First-principles data

crystal & symmetry & method & vibrational free energy at 50 K [meV/atom] & vibrational free energy at 100 K [meV/atom] & vibrational free energy at 200 K [meV/atom] & vibrational free energy at 298 K [meV/atom] & vibrational free energy at 600 K [meV/atom] & vibrational free energy at 1000 K [meV/atom] \\
\hline
BaSc2Si3O10 & P21/m & DFT (r2SCAN) & 86 & 84 & 77 & 63 & -11 & -161 \\